r2SCAN with spin–orbit coupling gives electron carriers in ordered Mg$_{0.4}$Cd$_{0.6}$Te$_{0.2}$S$_{0.8}$ [No. 119] a highest power factor over relaxation time (300 K) of 1.8 ×10¹⁰ W/(m K² s), a highest power factor over relaxation time (600 K) of 4.8 ×10¹⁰ W/(m K² s) and a highest power factor over relaxation time (900 K) of 8.6 ×10¹⁰ W/(m K² s).
r2SCAN+rVV10 predicts that C8H5CuN7O2 [P-1] has an elastic constant (C24) of 2.8 GPa, an elastic constant (C25) of 0.3 GPa, an elastic constant (C26) of 0.6 GPa, an elastic constant (C34) of 19.7 GPa, an elastic constant (C35) of 8.5 GPa and an elastic constant (C36) of 1.1 GPa.
r2SCAN+rVV10 gives bcc W(110) on top of tetragonal Pb$_{2}$ZrTiO$_{6}$(110) [perovskite (100)] (remark: this method failed a lab check: work of separation) a work of separation of 2.19 J/m².
SevenNet-l3i5 (machine-learned potential) predicts that Nb$_{2}$Rh$_{3}$Zn [No. 123] (remark: without LO-TO splitting) has a highest zone-center phonon frequency of 225 cm⁻¹.